At the SCAN level, Bi7O5F11 (C2) shows a unit cell volume (Z = 2) of 679.9 Å³. According to r2SCAN, Al3InSb4 (#38) has a unit cell volume of 492.7 Å³ and a number of formula units Z of 2. According to r2SCAN, AuIrMn2 (#123) has a unit cell volume (Z = 1) of 60.00 Å³. At the r2SCAN level, K2S (#225) shows a unit cell volume of 405.1 Å³ and a number of formula units Z of 4. At the HSE06 level, GdLiO2 (#62) shows a unit cell volume (16 atoms) of 206.7 Å³ and a volume per atom of 12.92 Å³. According to PET-OMat-S+D3(BJ) (machine-learned potential), 4H-S2Sn (#186) has a unit cell volume (6 atoms) of 136.0 Å³. According to TM, ZrRuCoAl (F-43m) has a unit cell volume of 230.8 Å³, a number of atoms in the cell of 16 and a volume per atom of 14.43 Å³. At the vdW-DF3-opt2 level, CuSc2Ti (#123) shows a unit cell volume (4 atoms) of 73.07 Å³.